According to PBE, V<sub>3</sub>Cr<sub>3</sub>B<sub>8</sub> (space group Pmm2) has a unit-cell volume (14 atoms) of 115.2 Å³ and a volume per atom of 8.230 Å³.
At the r2SCAN level, CrRuIr<sub>2</sub> (space group P4/mmm) (remark: doubtful) shows a conventional cell volume of 55.05 Å³ and a number of atoms in the cell of 4.
At the PBEsol level, CsSnF<sub>2</sub>Br (space group Cm) shows a unit cell volume (10 atoms) of 297.1 Å³.
According to LDA, MnSbS<sub>2</sub>Br (space group C2/m) has a unit cell volume (20 atoms) of 428.4 Å³ and a volume per atom of 21.42 Å³.
At the rev-vdW-DF2 level, Zr4NiPd3Sn4 (space group Fmm2) shows a unit-cell volume (48 atoms) of 1019 Å³ and a volume per atom of 21.23 Å³.
According to SevenNet-l3i5 (machine-learned potential), Tl2PdF3Br (space group Amm2) has a conventional cell volume (Z = 2) of 336.1 Å³.
At the r2SCAN level, BaFCl (space group P4/nmm) shows a cell volume V of 140.5 Å³ and a number of formula units Z of 2.
According to r2SCAN, BiInO<sub>3</sub> (space group Pnma) has a unit cell volume (20 atoms) of 274.7 Å³ and a volume per atom of 13.74 Å³.
At the PET-OMat-S (machine-learned potential) level, Ni<sub>4</sub>PtAl<sub>3</sub> (space group P4/mmm) shows a cell volume V (8 atoms) of 98.29 Å³.
At the LDA level, InAl<sub>3</sub>Sb<sub>4</sub> (space group Pmm2) shows a unit-cell volume of 239.3 Å³ and a number of atoms in the cell of 8.
At the r2SCAN level, La2NiPt3P4 (space group P-4m2) shows a conventional cell volume (Z = 1) of 175.2 Å³ and a volume per atom of 17.52 Å³.
According to r2SCAN, Sr<sub>2</sub>SnSbP (space group Cm) has a unit cell volume of 627.5 Å³ and a number of formula units Z of 4.
According to LDA, Zr<sub>6</sub>CuP<sub>2</sub> (space group P-62m) has a volume of the conventional unit cell (9 atoms) of 160.2 Å³ and a volume per atom of 17.80 Å³.
At the r2SCAN level, Ca2In8Bi (space group P4/mmm) shows a conventional cell volume of 304.4 Å³ and a number of atoms in the cell of 11.
At the PBEsol level, RbLiZrF6 (space group P312) shows a conventional cell volume of 153.7 Å³ and a number of formula units Z of 1.
According to PBEsol, In2PSb (space group R3m) has a unit cell volume (hexagonal axes) of 715.7 Å³ and a number of atoms in the cell of 24.
At the r2SCAN+rVV10 level, Cs<sub>2</sub>Yb<sub>2</sub>BiP (space group P4mm) shows a unit-cell volume of 229.0 Å³ and a number of atoms in the cell of 6.
According to HSE06, KBO<sub>2</sub> (space group R32) has a volume of the conventional unit cell (hexagonal axes) of 578.9 Å³ and a number of formula units Z of 9.
At the r2SCAN level, Cr<sub>5</sub>NiIr<sub>6</sub> (space group Immm) shows a conventional cell volume of 321.1 Å³ and a number of atoms in the cell of 24.
At the r2SCAN+rVV10 level, As<sub>2</sub>Te<sub>2</sub>S (space group R-3m) shows a unit cell volume (hexagonal axes) of 384.4 Å³, a number of atoms in the cell of 15 and a volume per atom of 25.63 Å³.
According to PBEsol, Ba<sub>2</sub>Co<sub>2</sub>SiGe (space group Imma) has a unit cell volume of 607.5 Å³ and a number of formula units Z of 4.
At the PBEsol level, ZrPdSi<sub>2</sub> (space group Pmc2<sub>1</sub>) shows a unit-cell volume of 127.9 Å³ and a number of formula units Z of 2.
At the r2SCAN-L level, Ti<sub>2</sub>NbWAl<sub>2</sub> (space group I4mm) shows a volume of the conventional unit cell of 390.3 Å³ and a number of formula units Z of 4.
According to SG4, Zn<sub>2</sub>Si<sub>2</sub>Bi<sub>3</sub>P (space group P1) has a cell volume of 212.4 Å³ and a number of formula units Z of 1.
According to r2SCAN, Na5TcO6 (space group C2/m) has a conventional cell volume (24 atoms) of 282.0 Å³.
At the r2SCAN level, Si5Se6 (space group C2/m) shows a unit cell volume (Z = 2) of 459.7 Å³.
According to r2SCAN, Mn<sub>3</sub>InO<sub>4</sub> (space group P-43m) has a cell volume of 111.3 Å³, a number of atoms in the cell of 8 and a volume per atom of 13.91 Å³.
According to r2SCAN, La<sub>5</sub>PdAg<sub>4</sub> (space group P4/mmm) has a cell volume (Z = 1) of 271.3 Å³.
According to PET-OMat-S (machine-learned potential), TiCo<sub>8</sub> (space group I4/mmm) has a unit cell volume (Z = 2) of 203.1 Å³.
According to PBEsol, CaMnFeSi<sub>2</sub> (space group I-4m2) has a unit cell volume of 151.7 Å³ and a number of formula units Z of 2.
According to MS2, delta-TiN has a unit cell volume (8 atoms) of 75.90 Å³.
According to r2SCAN+rVV10, Zr<sub>6</sub>CI<sub>14</sub> (space group Cmce) has a unit cell volume (Z = 4) of 2910 Å³.